DFT results

compound; symmetry; method; remark; result
CoCuIrZn; F-43m; r²SCAN; another spin order may be lower; net magnetic moment 2.52 μB/formula unit
C6CrMo2Nb3; C2/m; PBEsol; another spin order may be lower; magnetic moment 0.79 μB/formula unit
Al7Cu16Y6; Fm-3m; r²SCAN; the magnetic order is undecided; net moment per formula unit 0.81 μB
CoCu7; Fm-3m; PBEsol; not the ground state; total magnetic moment 0.93 μB/formula unit
ReWZr; Imma; r²SCAN; -; total magnetic moment per formula unit 0.00 μB
AsPSi2; R3m; rev-vdW-DF2; -; magnetic moment per formula unit 0.00 μB
BiNbO4; Cmc21; HSE06; -; total magnetic moment 0.00 μB/formula unit
LiSe8Sn4; F-43m; r²SCAN; -; magnetic moment per formula unit 0.00 μB
CuO5Ti2; C2/c; HSE06; -; magnetic moment 0.00 μB per formula unit
AgAl2CuSe2Te2; C2; r²SCAN+rVV10; -; net magnetic moment 0.00 μB/formula unit
O5SrTi2; Cmcm; r²SCAN; -; total magnetic moment per formula unit 0.00 μB
RbNiP3O9; P-6c2; r²SCAN; -; net moment per formula unit 0.00 μB
Cl2O2W; Pnma; r²SCAN+rVV10; -; total spin moment per formula unit 0.00 μB
Na11Li3Ni2O9; P1; r²SCAN; another spin order may be lower; net moment 4.0 μB/formula unit
CoFePt; P3m1; r²SCAN; another spin order may be lower; total spin moment 5.13 μB/formula unit
F12Mg3NpRb2; R-3m; r²SCAN; -; total spin moment 3.00 μB/formula unit